## La4Ni3Rh [Pmm2]
MS2 results
cell volume (8 atoms): 178.0 Å³

## ZnCd16Hg15O32 [C2/m, no. 12]
r2SCANh results
unit cell volume (Z = 2): 2020 Å³

## Al3NTe3 [Cm, no. 8]
r2SCAN+rVV10 results
volume of the unit cell (140 atoms): 3702 Å³

## Sr2Mg3Zn2 [C2/m]
r²SCAN results
unit cell volume (14 atoms): 380.4 Å³

## ilmenite zinc metastannate
rigid-ion Morse (force field) results
unit-cell volume (hexagonal axes, Z = 6): 336.6 Å³
volume per atom: 11.22 Å³

## CsWO3 [Pm-3m]
r²SCAN results
cell volume (5 atoms): 66.35 Å³

## Nb2Ni4O9 [Pbcn, no. 60]
r2SCAN+U results
unit cell volume: 636.0 Å³
number of formula units Z: 4
volume per atom: 10.60 Å³

## Co3ZnAl2 [P4/mmm]
HSE12 results
unit cell volume: 66.95 Å³
number of atoms in the cell: 6

## HgCd2STe2 [Imm2, no. 44]
PET-OMat-S+D3(BJ) (machine-learned potential) results
unit cell volume (Z = 2): 378.2 Å³

## Fe3Ni3Ir2 [Immm]
r²SCAN results
volume of the conventional unit cell: 193.9 Å³
number of atoms in the cell: 16
volume per atom: 12.12 Å³

## YScN2 [Pmm2, no. 25]
PBEsol results
volume of the unit cell (12 atoms): 153.2 Å³

## Nb2VIr5 [Amm2]
r²SCAN results
volume of the unit cell: 238.2 Å³
number of formula units Z: 2

## Ni3Cr2 [I4/mmm, no. 139]
SevenNet-l3i5 (machine-learned potential) results
unit cell volume: 108.9 Å³
number of atoms in the cell: 10
volume per atom: 10.89 Å³

## Li (lithium) [Fm-3m, no. 225]
r²SCAN results
cell volume V (4 atoms): 83.76 Å³
volume per atom: 20.94 Å³

## CdNaP [F-43m, no. 216]
LDA results
cell volume V (Z = 4): 243.4 Å³

## Ba2BC3N3 [Imm2, no. 44]
r²SCAN results
unit cell volume (Z = 2): 355.5 Å³

## W2CaO6 [P-31m, no. 162]
PBEsol results
unit cell volume: 115.9 Å³
number of atoms in the cell: 9

## Pb5Si3Ge2 [Cm, no. 8]
PET-OMat-S (machine-learned potential) results
unit cell volume: 624.1 Å³
number of formula units Z: 2

## Ga2NbTi3N2 [P3m1, no. 156]
PBEsol results
cell volume V: 103.6 Å³
number of atoms in the cell: 8

## Ti2Mg3O7 [Cmc21, no. 36]
SevenNet-0 (machine-learned potential) results
conventional cell volume: 499.0 Å³
number of atoms in the cell: 48

## Hg2Mn4Sr3P6 [C2/m, no. 12]
r2SCAN+rVV10 results
unit cell volume: 650.7 Å³
number of atoms in the cell: 30

## Al3GaN4 [Pm, no. 6]
PBEsol results
volume of the conventional unit cell: 171.0 Å³
number of formula units Z: 2

## PtIr5Mo2 [Amm2, no. 38]
r²SCAN results
unit-cell volume (Z = 2): 232.2 Å³

## ReMoW2S8 [Pm, no. 6]
PBE+D3(BJ) results
volume of the unit cell: 212.1 Å³
number of formula units Z: 1

## BaCaGa4O8 [Imm2]
r²SCAN results
unit cell volume (28 atoms): 390.3 Å³
volume per atom: 13.94 Å³

## SiO2 [Fddd]
BKS (force field) results
cell volume V (Z = 16): 660.2 Å³
volume per atom: 13.75 Å³

## MgO (magnesium oxide) [Fm-3m, no. 225]
MACE-MPA-0 (machine-learned potential) results
volume of the conventional unit cell: 77.11 Å³
number of atoms in the cell: 8
volume per atom: 9.639 Å³

## GaScPN [I-4m2]
MACE-MPA-0 (machine-learned potential) results
unit cell volume: 234.4 Å³
number of atoms in the cell: 16

## InCa2O3Cl [P4/nmm, no. 129]
SCAN+rVV10 results
volume of the unit cell: 222.8 Å³
number of atoms in the cell: 14
volume per atom: 15.91 Å³

## Ruddlesden-Popper Mo2Sr3O7 [I4/mmm, no. 139]
r²SCAN results
cell volume V (24 atoms): 325.4 Å³
volume per atom: 13.56 Å³

## Sn2CdPb3S6 [Cmmm, no. 65]
r²SCAN results
conventional cell volume (24 atoms): 600.9 Å³
volume per atom: 25.04 Å³

## YLaAl4 [F-43m, no. 216]
LDA results
conventional cell volume: 489.9 Å³
number of formula units Z: 4
volume per atom: 20.41 Å³